Compound  Space group  Case  Functional  Remark  Result
orthorhombic AlCTa3  Cmcm, no. 63  -  r2SCAN meta-GGA  -  real part ε_1 of the complex permittivity for 633 nm light 3.4; imaginary dielectric function ε_2(633 nm) 21
trigonal Li7Pb2  P-3m1, no. 164  (0001) slab  r2SCAN meta-GGA  -  r2SCAN E_ads(H2O, molecular) -0.68 eV
tetragonal PSeTh  P4/nmm, no. 129  (102) slab, ThP termination above 2 Se  r2SCAN meta-GGA  -  outward shift δz of outer P atoms with respect to mid-slab -0.20 Å; outward shift δz of outer Th atoms with respect to mid-slab -0.44 Å
CsYGeCl6  P312  -  r²SCAN+rVV10  -  calculated direct band gap 4.33 eV
Li5ScCl8  Cmmm  -  HSE06 hybrid DFT  -  calculated bandgap energy 5.54 eV
Y2Pt4Ga3Sn  P-4m2  -  r2SCAN meta-GGA  -  abs. cross section per particle volume (small sphere in water, 400–700 nm) 21 μm²/μm³; abs. cross section per particle volume (small sphere in water, 700–1350 nm) 5.4 μm²/μm³
trigonal Hf2PdZn6  P-3m1, no. 164  -  r2SCAN meta-GGA  -  electronic density of states at the Fermi level N(E_F) 0.53 per eV per atom
Li3Mg2PdO6  C2/m  -  r2SCAN meta-GGA  -  resistivity–mean free path product along the worst axis 52.0 ×10⁻¹⁶ Ω m²; degree of transport spin polarisation -100 %
tetragonal N5Nb4  I4/m, no. 87  (100) slab, thickness t = 6.8 Å  HSE06 hybrid DFT  doubtful: it includes the strain energy of another functional's geometry  specific surface energy 1.91 J/m2
Co2PtNi  Amm2  -1.5% biaxial strain in the (100) plane  DFT (PBEsol)  doubtful: the average over energy may be far from the value at the Fermi level itself, and can even change the other way  density of states within about 0.2 eV of the Fermi energy 0.970 states/eV per atom; spin polarization near the Fermi level -67.55 %
monoclinic Mg2PdSn2  C2/m, no. 12  -  r2SCAN meta-GGA  -  average atomic basin volume of magnesium from Bader analysis 7.5 Å³; average atomic basin volume of palladium from Bader analysis 30.3 Å³; average atomic basin volume of tin from Bader analysis 32.2 Å³
rhombohedral Ga3InP3Sb  R3m, no. 160  -  MACE-MPA-0 (machine-learned potential)  -  lowest Γ-point phonon frequency excluding acoustic modes (imaginary reported as negative) 32.98 cm-1
tetragonal Au2CoNi2  I4mm, no. 107  -  DFT (PBEsol)  -  density of states within about 0.2 eV of the Fermi energy 1.028 states/eV per atom; spin polarization near the Fermi level -56.04 %; maximum local spin moment 1.800 μ_B
tetragonal LaNiRhSi2  P4/nmm, no. 129  -  HSE06 hybrid DFT  -  density of states within about 0.2 eV of the Fermi energy 0.258 states/eV per atom
cubic HfRhRuTi  F-43m, no. 216  -  r2SCAN meta-GGA  metallic, and in good metals electrons carry most of the heat  B/G ratio 4.02; v_l 4.92 km/s; transverse sound velocity 2.13 km/s; average sound velocity 2.40 km/s; θ_Debye 285 K; minimum phonon thermal conductivity 0.81 W m-1 K-1
tetragonal B2BaRh2  I4/mmm, no. 139  -  r2SCAN meta-GGA  -  imaginary part of the interband dielectric function at 0.5 eV 28; imaginary part of the interband dielectric function at 0.75 eV 14; imaginary part of the interband dielectric function at 1 eV 12; imaginary part of the interband dielectric function at 1.25 eV 11; imaginary part of the interband dielectric function at 1.5 eV 10; imaginary part of the interband dielectric function at 2 eV 10